Calculations on SnSe2 in I4/mmm, no. 139 with optB88-vdW yield a unit cell volume of 303.6 Å³ and a number of formula units Z of 4. With PET-MAD-S 1.6 (machine-learned potential), we obtain for FrAsH in C2/m (remark: doubtful: it relaxed to a cell whose proportions differ from the given one's by over 8%) a unit cell volume of 370.7 Å³, a number of atoms in the cell of 12 and a volume per atom of 30.89 Å³. Calculations on MnGaGe in P4/nmm with r2SCAN-L (remark: doubtful) yield a unit cell volume of 90.47 Å³ and a number of formula units Z of 2. With r²SCAN, we obtain for TaAu3 in P-6m2, no. 187 a unit cell volume (Z = 1) of 70.56 Å³ and a volume per atom of 17.64 Å³. With r²SCAN, we obtain for Fr2RaAm2O7 in I4/mmm a unit cell volume (Z = 2) of 465.4 Å³ and a volume per atom of 19.39 Å³. With r2SCAN+rVV10, we obtain for ReCd11As24 in P2 a unit cell volume (Z = 2) of 1759 Å³. With r²SCAN, we obtain for Dy2Mo3Si4 in P2_1/c, no. 14 a unit cell volume of 300.4 Å³ and a number of atoms in the cell of 18. Calculations on LaAuAl in P-6m2 with rSCAN yield a unit cell volume (Z = 1) of 72.75 Å³. Calculations on InAlBi2 in R3m, no. 160 with PBEsol yield a unit cell volume (hexagonal axes) of 416.6 Å³ and a number of formula units Z of 3. Calculations on ScInSe3 in P2_1/m, no. 11 with optB88-vdW yield a unit cell volume of 279.8 Å³, a number of atoms in the cell of 10 and a volume per atom of 27.98 Å³. Calculations on Ca2CoCu2O5 in Cmmm with PBEsol yield a unit cell volume of 230.6 Å³ and a number of formula units Z of 2. With PBE, we obtain for Sn3N4 in I-43d a unit cell volume (28 atoms) of 428.3 Å³ and a volume per atom of 15.29 Å³. Calculations on CaLaCuGa in F-43m, no. 216 with mBEEF yield a unit cell volume of 397.1 Å³ and a number of formula units Z of 4. With r2SCAN+rVV10, we obtain for La6SbI8 in R-3, no. 148 a unit cell volume (hexagonal axes, 45 atoms) of 1742 Å³. Calculations on rocksalt CeS with r²SCAN yield a unit cell volume (8 atoms) of 183.9 Å³. With PBEsol, we obtain for Pb3SSe2 in C2/c, no. 15 a unit cell volume (24 atoms) of 658.7 Å³.